Calculated properties

We ran r2SCAN meta-GGA on monoclinic ZrCoKS3 (P21/m, No. 11) and found that its volume per atom is 22.4 Å³/atom. When Hf2NbHgB4 (P-6m2) is calculated with r2SCAN meta-GGA, the volume per atom is 12.4 Å³/atom. When rhombohedral AlV3Mn2S8 (R-3m, No. 166) is calculated with r²SCAN+rVV10, the volume per atom is 18.4 Å³/atom. When monoclinic Ga9CuCo4Ge2 (P2, No. 3) is calculated with rev-vdW-DF2, the volume per atom is 15.4 Å³/atom. When orthorhombic ordered TiCl1.5Br1.5 (Amm2, No. 38) (+3% biaxial strain parallel to (010)) is calculated with r²SCAN+D3(BJ), the volume per atom is 27.1 Å³/atom. We ran r²SCAN+rVV10 on orthorhombic HfCu2K2Te4 (C222, No. 21) and found that its volume per atom is 29.7 Å³/atom. When orthorhombic InZnSrGe2 (Imm2, No. 44) is calculated with optB88-vdW, the volume per atom is 24.5 Å³/atom. When cubic CoNbTaTi (F-43m, No. 216) is calculated with r²SCAN+rVV10, the volume per atom is 15.1 Å³/atom. When orthorhombic ZrAuAgK2Te4 (C222, No. 21) is calculated with BLYP, the volume per atom is 37.6 Å³/atom. When PbSn5Se6 (C2/m) is calculated with PBE0, the volume per atom is 27.4 Å³/atom. When In3GaSbAs3 (P3m1) is calculated with r2SCAN meta-GGA, the volume per atom is 28.7 Å³/atom. We ran HSE06 hybrid DFT on orthorhombic NbCs3Te4 (Pnma, No. 62) and found that its volume per atom is 48.7 Å³/atom.